Simulation summary

orthorhombic La5RhGa2 (space group Pbam, orthorhombic) was studied in isotropic Eliashberg theory in r2SCAN, where its isotropic Eliashberg T_c (r2SCAN, SOC-corrected where applicable) equals 5.4 K.